Simulation summary

r²SCAN with HSE06 band edges run on ordered In0.25Ga1.75O3 (P-1, #2), Si atom occupying a Ga lattice site (Si_Ga), Wyckoff position 2i (0.42, 0.41, 0.79) finished: transition level above valence band (+1/0) = 3.90 eV, transition level below conduction band (+1/0) = 0.03 eV
HSE06 run on ordered MgSe0.75S0.25 (Pmn21, #31), Al atom occupying a Mg lattice site (Al_Mg), at (0, 0.83, 0.48), Wyckoff 2a (remark: further charges may be stable) finished: transition level above valence band (+1/-1) = 3.76 eV, transition level below conduction band (+1/-1) = 0.10 eV